Simulation summary

SnSi2Ge2O9 [C2] by MACE-MPA-0 (machine-learned potential) => formation energy from the elements -2.20 eV per atom
tetragonal scheelite VBiO4, oxygen vacancy by DD-RSH-CAM (remark: further charges may be stable) => (2+/+) level relative to the valence band maximum 1.87 eV, (2+/+) level's depth below the conduction band minimum 2.03 eV
AgS [Cmcm] by DFT-r2SCAN => shortest S–S distance 2.06 angstrom, closest Ag–S contact distance 2.41 angstrom
PuTlGeS4 [P-1] by r2SCAN+rVV10 shifted to the HSE06 gap => calculated onset energy in excess of the band gap E_g 0.03 eV, photon energy at which the direct absorption coefficient reaches 10 μm⁻¹ 4.23 eV, absorption coefficient at 589 nm from direct transitions 0.00 per μm, limiting efficiency of a 0.5-micrometre-thick solar cell based on the direct absorption spectrum 11.0 %
VTi2Zr2N5 [R3m], substitutional oxygen on the nitrogen site (next to 3 V and 3 Zr), 1 in 20 by DFT-PBEsol => density of states within about 0.4 eV of the Fermi energy 0.430 states/eV per atom
Al4EuPr3O12 [C2] by DFT-r2SCAN => electron band mass 11.00 m_e
Ba2PbO6H6 [R-3] by r2SCAN+rVV10 => E(VB) − E(VB−1) 1.50 eV
ThCd2Sn [P4/mmm] by DFT-r2SCAN => V_zz(Th) 8.60 ×10²¹ V/m², (V_xx − V_yy)/V_zz at the Th site 0.00, absolute value of eQV_zz/h at the thorium nucleus 647 MHz, highest pure quadrupole resonance frequency of thorium 194 MHz, V_zz(Cd) 6.70 ×10²¹ V/m², (V_xx − V_yy)/V_zz at the Cd site 0.49
C10H14B2CdCl4N2O4 [P-1] by r2SCAN+rVV10 => C11 26.3 GPa, C12 14.9 GPa, C13 13.0 GPa, C22 39.3 GPa, C23 30.0 GPa, C33 49.8 GPa
FeSc5Se6 [P-31m] by DFT-HSE06 (remark: not the ground state) => net magnetization 0.19 μB/atom
LiC5 [Cmmm], spin-orbit: if heavy by isotropic Eliashberg theory in r2SCAN => superconducting critical temperature T_c (isotropic Migdal–Eliashberg, r2SCAN, with any spin–orbit coupling correction) 0.9 K
As2Se5 [Fdd2] by r2SCAN+rVV10 => density 4.22 g/cm3, energy relative to competing phases 56 meV/atom, cohesive energy (E_coh) 2.85 eV per atom [experimental value: As2Se5 (amorphous, glass): density = 4.53 g/cm³]
tetragonal Ti3Bi4O12 (101) surface by DFT-r2SCAN (remark: a learned potential puts a cut that couldn't be used 0.13 J/m² lower; the crystal distorts in a learned potential) => surface semilocal EA 3.40 eV, surface ionization energy (IE) calculated with a semilocal XC functional 5.33 eV
Lu7Te [Cmcm] by DFT-r2SCAN => mean Bader effective charge Q_B of Lu 0.25 e, mean Bader effective charge Q_B of Te -1.74 e
CrFeAg2O4 [P-3m1] by r2SCAN+U shifted to the HSE06 gap => calculated onset energy in excess of the band gap E_g 0.38 eV, photon energy at which the direct absorption coefficient reaches 10 μm⁻¹ 3.20 eV, absorption coefficient at 589 nm from direct transitions 0.00 per μm, limiting efficiency of a 0.5-micrometre-thick solar cell based on the direct absorption spectrum 5.6 %
InTi2YC [P4/mmm], on the lattice of ScTi2InC by N12 => calculated band-gap energy 0.00 eV